Simulation summary

Task: estimate the r2SCAN meta-GGA result for La2OSe2 in P21/c, monoclinic.
Answer: energy offset between the first and second valence bands 0.10 eV

Q: What does r2SCAN+rVV10 give for Gd2AsCl2 in P-3m1, trigonal?
A: The heat of formation is -2.19 eV atom⁻¹.